Simulation summary

A europium-for-copper substitution in copper aluminium ditelluride (I-42d) (in the growth regime where the defect forms most readily) was studied in r2SCAN+rVV10 with HSE06 band edges (remark: further charges may be stable), where its formation energy with Fermi level in mid gap equals 2.66 eV.
K<sub>2</sub>Sn<sub>2</sub>Se<sub>5</sub>O (P1) was studied in MACE-MPA-0 (machine-learned potential), where its lowest optical phonon at the zone centre (negative if imaginary) equals 37.15 cm⁻¹.
C6H5O3N (P21) was studied in r2SCAN+rVV10, where its mean Bader charge (C) equals 0.58 e, its mean Bader charge (H) equals 0.32 e, its mean Bader charge (O) equals -1.24 e and its mean Bader charge (N) equals -1.37 e.
An indium antisite on the antimony site in InSbS<sub>3</sub> (Pnma) was studied in r2SCAN+rVV10 with HSE06 band edges, where its transition level above valence band (+2/0) equals 0.48 eV, its transition level below conduction band (+2/0) equals 1.66 eV, its transition level above valence band (0/-1) equals 1.71 eV, its transition level below conduction band (0/-1) equals 0.43 eV, its transition level above valence band (-1/-2) equals 1.80 eV and its transition level below conduction band (-1/-2) equals 0.33 eV.
LaZnTl (P63/mmc) was studied in DFT (r2SCAN), where its bulk modulus equals 59 GPa.
Y<sub>10</sub>Sn<sub>3</sub>Te<sub>3</sub> (P-62m) was studied in DFT (r2SCAN), where its net spin moment (with spin-orbit coupling) equals 2.98 μB per formula unit.
elemental bromine (I4/mmm) was studied in hybrid DFT (HSE06), where its calculated band gap equals 0.00 eV.
diammonium hexachloropalladate (Fm-3m) was studied in r2SCAN+rVV10, where its field gradient Vzz (Cl) equals 26.9 ×10²¹ V/m², its field gradient's asymmetry (Cl) equals 0.00, its quadrupole coupling size (Cl) equals 53.1 MHz and its highest NQR line (Cl) equals 26.5 MHz.